DFT (r2SCAN) predicts that Al4IrRa in Pmma, #51 has a unit-cell volume (Z = 2) of 271.7 Å³. DFT (PBEsol) gives ZnSiSb2 in Pna21 a unit-cell volume of 434.4 Å³ and a number of atoms in the cell of 16. r2SCAN+SOC predicts that In2La6N in Fm-3m, #225 has a unit-cell volume (36 atoms) of 1093 Å³. r2SCAN+rVV10 gives In2K2TeS3 in C2/c, #15 a unit-cell volume of 1941 Å³ and a number of formula units Z of 8. DFT (LDA) gives NiHgAsBr in P3m1 a unit-cell volume of 86.49 Å³ and a number of formula units Z of 1. rev-vdW-DF2 gives ZrHfN2 in P4/mmm, #123 a unit-cell volume of 46.85 Å³ and a number of atoms in the cell of 4. DFT (LDA) gives HfSe2 in Pca21 a unit-cell volume (12 atoms) of 261.3 Å³. PET-MAD-S 1.6 (machine-learned potential) gives Ga2MgGeN4 in I-4, #82 a unit-cell volume of 184.4 Å³, a number of atoms in the cell of 16 and a volume per atom of 11.52 Å³. DFT (r2SCAN) predicts that Ni12Co2TiZr in I4/mmm, #139 has a unit-cell volume (32 atoms) of 365.6 Å³ and a volume per atom of 11.42 Å³. HSEsol predicts that AlZn3 in I4/mmm, #139 has a unit-cell volume (Z = 2) of 120.4 Å³. r2SCAN+rVV10 gives KCr2Te4 in P2/m a unit-cell volume of 219.4 Å³ and a number of formula units Z of 1. rigid-ion Morse (force field) gives SnTiSr2O6 in I4/m, #87 (remark: doubtful) a unit-cell volume of 254.7 Å³ and a number of formula units Z of 2.